DFT results

r²SCAN predicts that BaGe4 (I4/mmm) has a crystal density of 5.76 g/cm^3, a decomposition energy ΔE_d (compound minus competing phases) of 146 meV atom⁻¹, a cohesion energy of 3.74 eV per atom and a D(E_F) of 0.39 per eV per atom.

r²SCAN gives Na2PtO2 (Immm) a crystal density of 6.71 g/cm^3, a decomposition energy ΔE_d (compound minus competing phases) of -30 meV atom⁻¹ and a cohesion energy of 3.95 eV per atom.

PBE gives monoclinic Mg5ZnGaAl3O12 (Cm, No. 8) a crystal density of 3.643 g/cm^3, a mean nearest-neighbor separation of 1.942 Å, a lattice parameter along the a axis of 27.51 Å, a unit-cell parameter b of 3.190 Å, a c-axis length of 5.513 Å and a β (conventional cell) of 93.91 degrees.

PBEsol gives tetragonal In2GaAlAs4 (P-42m, No. 111) a crystal density of 5.122 g/cm^3, a mean nearest-neighbor separation of 2.512 Å, a lattice parameter along the a axis of 5.868 Å, a c-axis length of 5.893 Å and an average As-site bond length (4 nearest neighbors) of 2.547 Å.

r²SCAN gives VNi2Ir (Pmmn) a crystal density of 12.55 g/cm^3, a decomposition energy ΔE_d (compound minus competing phases) of 4 meV atom⁻¹, a cohesion energy of 5.60 eV per atom and a D(E_F) of 0.68 per eV per atom.

vdW-DF-cx predicts that rhombohedral Tl2(BH4)Cl (R3m, No. 160) has a crystal density of 5.46 g/cm^3 and a decomposition energy ΔE_d (compound minus competing phases) of 46 meV atom⁻¹.

PBEsol predicts that tetragonal CaPtH2 (P4/mmm, No. 123) has a crystal density of 8.40 g/cm^3 and a D(E_F) of 0.23 per eV per atom.

r2SCAN+rVV10 predicts that orthorhombic NiTa4Te4 (Ibam, No. 72) has a crystal density of 9.23 g/cm^3, a decomposition energy ΔE_d (compound minus competing phases) of -6 meV atom⁻¹, a cohesion energy of 5.75 eV per atom and a D(E_F) of 0.66 per eV per atom.

r2SCAN+rVV10 predicts that trigonal ZrSeS (P3m1, No. 156) has a crystal density of 4.62 g/cm^3, a decomposition energy ΔE_d (compound minus competing phases) of 0 meV atom⁻¹ and a cohesion energy of 5.60 eV per atom.

r2SCAN+U predicts that Fe2O3 (Cm) has a crystal density of 4.76 g/cm^3. In the lab, Fe2O3 (hematite, R-3c) shows a density of 5200 kg/m³, or 5.2 g/cm³ (293 K).

r²SCAN predicts that rhombohedral TlVMo3S8 (R-3m, No. 166) has a crystal density of 4.53 g/cm^3, a decomposition energy ΔE_d (compound minus competing phases) of -2 meV atom⁻¹ and a cohesion energy of 4.61 eV per atom.

r2SCAN+rVV10 gives BaCdHf2Se6 (P-31m) a crystal density of 6.09 g/cm^3 and a cohesion energy of 4.83 eV per atom.

PBE predicts that tetragonal ScHf2O6 (P4_2/mnm, No. 136) has a crystal density of 7.12 g/cm^3, a decomposition energy ΔE_d (compound minus competing phases) of 151 meV atom⁻¹, a cohesion energy of 7.11 eV per atom and a D(E_F) of 0.61 per eV per atom.

r²SCAN predicts that tetragonal La2Cu2Cd (P4/mbm, No. 127) has a crystal density of 7.11 g/cm^3, a decomposition energy ΔE_d (compound minus competing phases) of 13 meV atom⁻¹, a cohesion energy of 3.60 eV per atom and a D(E_F) of 0.87 per eV per atom.

PBE gives rhombohedral La3Rh2Te2 (R-3m, No. 166) a crystal density of 7.08 g/cm^3, a decomposition energy ΔE_d (compound minus competing phases) of -1 meV atom⁻¹, a cohesion energy of 5.34 eV per atom and a D(E_F) of 0.39 per eV per atom.

r²SCAN gives Li2CrO3 (C2/m) a crystal density of 3.78 g/cm^3, a decomposition energy ΔE_d (compound minus competing phases) of 18 meV atom⁻¹ and a cohesion energy of 4.79 eV per atom.